1. SrFeIO6 [P312]: r²SCAN cell volume 125.4 Å³, number of atoms in the cell 9, volume per atom 13.93 Å³